Simulation summary

Formula  Case  Method  Heat-carrier mean free path (median) [nm]  Median speed of heat-carrying phonons [km s⁻¹]  Median relaxation time of heat-carrying phonons [ps]
monoclinic Cu₂SnS₃  at 300 K  r2SCAN meta-GGA  150  2.5  56